Calculated properties

With DFT-r2SCAN, we obtain for Cd6SSe4Te (space group Cm) (at 4.5 GPa) a unit-cell edge length a of 20.66 Å, a cell length b of 3.954 Å, a unit-cell edge length c of 6.902 Å, a crystallographic density D<sub>x</sub> of 7.182 g/cm3, an average distance from each atom to its closest neighbor of 2.758 Å and an average distance from the Cd site to its 6 nearest neighbors of 2.811 Å.
Calculations on trigonal BaSi<sub>2</sub> (space group P-3m1, no. 164) (-3% [1-100] uniaxial strain) with LAK yield a DOS within ~0.2 eV of E<sub>F</sub> of 0.243 states/eV per atom and a Fermi velocity averaged over the Fermi surface of 5.774 10⁵ m/s.
With DFT-r2SCAN, we obtain for Al<sub>0.7</sub>Sc<sub>0.3</sub>O<sub>1.5</sub> on 4H-SiC (remark: a learned potential made the glass) a volumetric mass density of the gate dielectric of 3.10 g/cm3 and an insulator's high-frequency relative permittivity ε<sub>∞</sub> of 3.08.
With r2SCAN+rVV10, we obtain for TlHgAuTe2 (space group P2/c) an interband ε<sub>2</sub> at 3 eV of 15 and an interband ε<sub>2</sub> at 5 eV of 7.6.
With r2SCAN+rVV10, we obtain for R-3c Ga2O3(0001) on F-43m CdS(111)A a separation work of 1.16 J m⁻² and a shortest film–substrate distance of 2.29 Å.
Calculations on a Mg-on-In substitution (MgIn) in ordered In<sub>0.125</sub>Ga<sub>0.875</sub>As (space group F-43m, no. 216) (defect formation energy minimized over growth conditions) with r2SCAN with HSE06 band edges yield a formation energy E<sub>f</sub> of the defect with charge 0 for a Fermi level at the top of the valence band of 0.87 eV and a formation energy E<sub>f</sub> of the defect with charge -1 for a Fermi level at the top of the valence band of 0.90 eV.
With a dielectric-dependent hybrid + SOC, we obtain for LaSc<sub>x</sub>In<sub>1−x</sub>O<sub>3</sub> (x = 0.5)/BaZr<sub>x</sub>Hf<sub>1−x</sub>O<sub>3</sub> (x = 0.5) on a (001) LaSc<sub>0.5</sub>In<sub>0.5</sub>O<sub>3</sub> substrate a VBM of LaSc<sub>0.5</sub>In<sub>0.5</sub>O<sub>3</sub> relative to BaZr<sub>0.5</sub>Hf<sub>0.5</sub>O<sub>3</sub> of 0.507 eV, a calculated band gap E<sub>g</sub> of LaSc<sub>0.5</sub>In<sub>0.5</sub>O<sub>3</sub> of 6.361 eV and a calculated band gap E<sub>g</sub> of BaZr<sub>0.5</sub>Hf<sub>0.5</sub>O<sub>3</sub> of 5.495 eV.
With DFT-r2SCAN, we obtain for PtRhSi (space group F-43m, no. 216) a volume-normalized absorption cross section of a small nanosphere in water (400–700 nm) of 22 μm²/μm³ and a volume-normalized absorption cross section of a small nanosphere in water (700–1350 nm) of 6.1 μm²/μm³.
With HSE06+D3, we obtain for Hg3SnO2F6 (space group P-3m1) a calculated bandgap energy of 3.34 eV.
Calculations on interstitial Ca (Ca<sub>i</sub>) in CaH<sub>2</sub>O<sub>7</sub>P<sub>2</sub> (space group C2/c, no. 15) with r2SCAN with HSE06 band edges (remark: further charges may be stable) yield a (2+/0) defect level above the top of the valence band of 4.85 eV and a (2+/0) defect level below the bottom of the conduction band of 2.85 eV.
With r2SCAN+U, we obtain for V2SiO4 (space group Pnma) (at 600 K) an ω at 50% κ<sub>ph</sub> accumulation of 86 1/cm and an ω at 90% κ<sub>ph</sub> accumulation of 211 1/cm.
With DFT-r2SCAN, we obtain for PdPtY<sub>2</sub> (space group Pmn2<sub>1</sub>, no. 31) an Y 4d projected DOS at the Fermi level (states/eV per Y atom) of 0.78, a Pd 4d projected DOS at the Fermi level (states/eV per Pd atom) of 0.095 and a Pt 5d projected DOS at the Fermi level (states/eV per Pt atom) of 0.11.
With DFT-r2SCAN, we obtain for TeTi<sub>5</sub> (space group Cmmm, no. 65) a max. atomic-sphere spin moment m<sub>s</sub> of 1.08 μB.
Calculations on the Cu 2p3/2 core level of BaCu2S2 (space group Pnma) with DFT-HSE06 yield a VBM-referenced binding energy (BE) of 930.02 eV.
Calculations on BaIn2O2 (space group I41/amd) with PBEsol+U yield a DOS within ~0.2 eV of E<sub>F</sub> of 0.551 states/eV per atom.
With DFT-HSE06, we obtain for the (010) surface plane of ordered Ba<sub>1.5</sub>Ca<sub>0.5</sub>Si (space group Ibam, no. 72) (terminated by Ba over Si, from the bulk band edges) a conduction band minimum below the vacuum level of 1.58 eV.
Calculations on CrNb<sub>3</sub>V<sub>2</sub> (space group Cmmm, no. 65) with PET-OMat-S (machine-learned potential) (remark: doubtful: the cell and its end members may not have kept one structure) yield an alloy formation enthalpy from the Cmmm parent compounds V<sub>5</sub>Cr and Nb<sub>5</sub>Cr of 31.24 meV/atom.
With r2SCAN shifted to the HSE06 gap, we obtain for fergusonite LaNbO4 (space group C2/c) a long-wavelength limit of the optical refractive index n<sub>∞</sub> of 2.08, a clamped-ion dielectric permittivity ε(∞) of 4.32, an optical constant n at 589 nm of 2.12, an optical birefringence (λ → ∞) of 0.081, a 589 nm birefringence of 0.090 and an Abbe number of 36. Experiment gives LaNbO4 (C2/c) a refractive index of 2.2 (at 589 nm, greatest principal value).
Calculations on Ag<sub>2</sub>Al<sub>2</sub>CGa (space group P-3, no. 147) with DFT-r2SCAN yield a ΔE<sub>f</sub> of 0.04 eV/atom.
With PBEsol+DMFT at 600 K, we obtain for tetragonal tungsten bronze Ba<sub>3</sub>O<sub>15</sub>Ta<sub>5</sub> a proportion of states on the magnetic ions at the poorer edge of the DMFT band gap, defined as 0 if the gap is absent or set by a broad band of 0.00 %.
Calculations on valence-band holes in Ag<sub>2</sub>Ba<sub>3</sub>Te<sub>4</sub> (space group C2/m, no. 12) with r2SCAN + SOC yield a thermoelectric power (TEP) at room temperature with doping of 1e+18 per cubic centimetre of 440 μV/K, a thermoelectric power (TEP) at room temperature with doping of 1e+19 per cubic centimetre of 256 μV/K, a thermoelectric power (TEP) at room temperature with doping of 1e+20 per cubic centimetre of 132 μV/K and a thermoelectric power (TEP) at room temperature with doping of 1e+21 per cubic centimetre of 39 μV/K.
With DFT-PBEsol, we obtain for CaSr<sub>2</sub>Zn (space group P4mm, no. 99) a wavenumber of the lowest-lying optical phonon at the Brillouin zone centre (negative if imaginary) of 55.99 1/cm, a 300 K lattice-scattering resistivity in the basal plane of 28.74 micro-ohm cm, a c-axis ρ<sub>e</sub>-ph at room temperature of 23.07 micro-ohm cm and a λ<sub>ep</sub> of 0.222.
Calculations on CoIrKS<sub>3</sub> (space group P2<sub>1</sub>/m, no. 11) with DFT-r2SCAN yield a m<sub>e</sub>* of 12.00 m₀.
With DFT-r2SCAN, we obtain for BPPd<sub>6</sub>Sr<sub>2</sub> (space group R-3m, no. 166) a ΔE<sub>f</sub> of -0.68 eV/atom.
With PBE0, we obtain for a Zr–Ga defect pair (ZrSi–GaSi) in α-quartz O<sub>2</sub>Si a complex binding energy for Ga<sub>Si</sub> (q = 0) + Zr<sub>Si</sub> (q = 0) -> (Ga<sub>Si</sub>-Zr<sub>Si</sub>) (q = 0) (isolated defects minus complex) of 0.14 eV and a complex binding energy for Ga<sub>Si</sub> (q = -1) + Zr<sub>Si</sub> (q = 0) -> (Ga<sub>Si</sub>-Zr<sub>Si</sub>) (q = -1) (isolated defects minus complex) of -0.13 eV.
With r2SCAN + SOC, we obtain for AlCu<sub>2</sub>GaTe<sub>4</sub> (space group I-42m, no. 121) (remark: The undoped crystal's own electrons and holes change the coefficient by 10 μV/K or more up to 10¹⁸ per cm³ at 600 K and up to 10¹⁹ at 900 K, and the second set's often at heavier doping and lower temperature too. Those values, of which some even have their sign reversed, hang on the gap, and on giving electrons and holes the same relaxation time. r2SCAN usually makes a gap too narrow. HSE06 gives these bands a gap of 0.88 eV) a relaxation-time-normalized electrical conductivity of the undoped crystal parallel to the a axis at room temperature of 0.00084 ×10¹⁸ per Ω m s, a relaxation-time-normalized electrical conductivity of the undoped crystal parallel to the a axis at 600 K of 0.11 ×10¹⁸ per Ω m s, a relaxation-time-normalized electrical conductivity of the undoped crystal parallel to the a axis at 900 K of 0.71 ×10¹⁸ per Ω m s, an intrinsic c-axis conductivity per unit relaxation time (σ<sub>c</sub>/τ) at room temperature of 0.00066 ×10¹⁸ per Ω m s, an intrinsic c-axis conductivity per unit relaxation time (σ<sub>c</sub>/τ) at T = 600 K of 0.082 ×10¹⁸ per Ω m s and an intrinsic c-axis conductivity per unit relaxation time (σ<sub>c</sub>/τ) at T = 900 K of 0.53 ×10¹⁸ per Ω m s.
With DFT-r2SCAN, we obtain for EuPd<sub>2</sub>Pt<sub>3</sub> (space group P6/mmm, no. 191) a Drude plasma energy ħΩ_p of 3.90 eV, a Fermi velocity v<sub>F</sub> (rms) of 2.95 ×10⁵ m/s, a ρλ of 11.6 ×10⁻¹⁶ Ω m², an ω<sub>p</sub>,min of 3.57 eV, an ω<sub>p</sub>,max of 4.48 eV and a ρλ along the most favorable axis of 8.66 ×10⁻¹⁶ Ω m².
With r2SCAN+U+rVV10, we obtain for F<sub>3</sub>Fe (space group R-3, no. 148) a nearest-neighbour Fe–F distance of 1.94 Å.
Calculations on Hf4AlN2 (space group Cmcm) with DFT-r2SCAN yield a mean atoms-in-molecules (AIM) basin volume for Hf of 14.9 Å^3, a mean atoms-in-molecules (AIM) basin volume for Al of 21.5 Å^3 and a mean atoms-in-molecules (AIM) basin volume for N of 12.4 Å^3.
Calculations on Bi<sub>2</sub>GeLa (space group P4/mmm, no. 123) with DFT-HSE06 yield an atomic volume of 27.9 Å3/atom.
With r2SCAN+D3(BJ), we obtain for I<sub>2</sub>SeSr<sub>2</sub> (space group P-3m1, no. 164) a calculated bandgap energy of 3.28 eV.
With DFT-r2SCAN, we obtain for cristobalite-type BPO4 (space group I-4) a m<sub>h</sub>* (Fröhlich model) of 4.4 m₀ and an electron Fröhlich mass of 0.57 m₀.